Calculated properties

Ga$_2$Rh$_3$Zn [P4/mmm], spin-orbit: if heavy
functional: phonons alone in r2SCAN, at 300 K
ρ$_{ph}$(300 K) from r2SCAN with any SOC correction: 4.10 uOhm cm
electron λ$_{mfp}$ (300 K, r2SCAN, any SOC correction applied): 46.7 nm